{"compound": "orthorhombic ordered Sc₀.₂In₀.₄Ga₀.₄N", "space_group": "Imm2, No. 44", "method": "PET-OMAD-S (machine-learned potential)", "cell volume (20 atoms) [Å³]": 270.2}
{"compound": "tetragonal FeTi₄S₄", "space_group": "I4/m, No. 87", "method": "PET-OMat-S (machine-learned potential)", "cell volume [Å³]": 285.9, "number of formula units Z": 2, "volume per atom [Å³]": 15.89}
{"compound": "hexagonal Zn₄Cd₆Sr", "space_group": "P6̄m2, No. 187", "method": "PET-OMat-S (machine-learned potential)", "cell volume [Å³]": 242.2, "number of atoms in the cell": 11, "volume per atom [Å³]": 22.01}
{"compound": "tetragonal Li₂MgSiSe₄", "space_group": "I4̄2m, No. 121", "method": "HSE06", "cell volume [Å³]": 374.7, "number of atoms in the cell": 16}
{"compound": "Ta14HgGa3SnC10", "space_group": "P3m1", "method": "r2SCAN", "cell volume (Z = 1) [Å³]": 390.0, "volume per atom [Å³]": 13.45}
{"compound": "monoclinic GdCBr", "space_group": "C2/m, No. 12", "method": "r²SCAN+rVV10", "cell volume [Å³]": 264.7, "number of atoms in the cell": 12}
{"compound": "tetragonal CuRuLaB₂", "space_group": "I4̄m2, No. 119", "method": "mBEEF", "cell volume [Å³]": 144.1, "number of formula units Z": 2}
{"compound": "monoclinic SnInAg", "space_group": "Cm, No. 8", "method": "PBE", "cell volume (6 atoms) [Å³]": 142.0}
{"compound": "orthorhombic ordered Cd₀.₇₅Hg₀.₂₅S", "space_group": "Pmm2, No. 25", "method": "HSE06", "cell volume (8 atoms) [Å³]": 205.6, "volume per atom [Å³]": 25.70}
{"compound": "triclinic Ti₂Mg₂XeF₁₄", "space_group": "P1̄, No. 2", "method": "r2SCAN", "cell volume (Z = 1) [Å³]": 288.6}
{"compound": "tetragonal ordered Mg₀.₂₅Cd₀.₇₅S", "space_group": "P4̄m2, No. 115", "method": "PBEsol", "cell volume (8 atoms) [Å³]": 192.8, "volume per atom [Å³]": 24.10}
{"compound": "rhombohedral GeBiSbS₄", "space_group": "R3m, No. 160", "method": "rVV10", "cell volume (hexagonal axes) [Å³]": 521.5, "number of atoms in the cell": 21, "volume per atom [Å³]": 24.83}
{"compound": "cubic Pt₃Ir", "space_group": "Pm3̄m, No. 221", "method": "PBEsol", "cell volume [Å³]": 59.13, "number of formula units Z": 1, "volume per atom [Å³]": 14.78}
{"compound": "PbSn2Te2Se", "space_group": "C2", "method": "PBEsol", "remark": "doubtful: it relaxed to a cell whose proportions differ from the given one's by over 8%", "cell volume (24 atoms) [Å³]": 724.4}
{"compound": "hexagonal WZrGe₂", "space_group": "P6̄m2, No. 187", "method": "r²SCAN+rVV10", "cell volume (Z = 1) [Å³]": 73.41, "volume per atom [Å³]": 18.35}
{"compound": "rhombohedral BiSrCdAsO₆", "space_group": "R3, No. 146", "method": "PBEsol", "cell volume (hexagonal axes) [Å³]": 392.9, "number of formula units Z": 3, "volume per atom [Å³]": 13.10}
{"compound": "hexagonal AlRbAsH", "space_group": "P6₃mc, No. 186", "method": "r2SCAN", "cell volume (8 atoms) [Å³]": 186.1}
{"compound": "RbScS2", "space_group": "R-3m", "method": "LDA", "cell volume (hexagonal axes) [Å³]": 271.6, "number of formula units Z": 3}
{"compound": "MnFe2Co", "space_group": "R-3m", "method": "r2SCAN", "cell volume (hexagonal axes, 12 atoms) [Å³]": 148.1}
{"compound": "monoclinic InAgMgSe₃", "space_group": "Cm, No. 8", "method": "MACE-MPA-0 (machine-learned potential)", "cell volume [Å³]": 341.0, "number of formula units Z": 2}
{"compound": "tetragonal thallium lead triiodide", "space_group": "I4/mcm, No. 140", "method": "r2SCAN", "cell volume [Å³]": 925.3, "number of formula units Z": 4}
{"compound": "ScVO2Se2", "space_group": "P-6m2", "method": "PBE+D3(BJ)", "cell volume (6 atoms) [Å³]": 88.14}
{"compound": "C15 ZrZn2", "space_group": "Fd-3m", "method": "RPBE", "cell volume (24 atoms) [Å³]": 414.6}
{"compound": "rhombohedral Pt₂Mg₄SrLi₃", "space_group": "R3̄m, No. 166", "method": "r2SCAN", "cell volume (hexagonal axes, 30 atoms) [Å³]": 588.9}